Calculated properties

formula, space group, method, result
Lu7O18Sc5, "P2_1/c, no. 14", HSE06, net moment per formula unit 0.00 μB
Cu3Ga3Hg4Mg4Te14, "C222, no. 21", r2SCAN, total magnetic moment per formula unit 0.00 Bohr magnetons
Co2NiTa, "P4/mmm, no. 123", r2SCAN, total spin moment 0.89 μB per formula unit
Sc2WO6, P42/mnm, HSE06, magnetic moment 0.00 μB per formula unit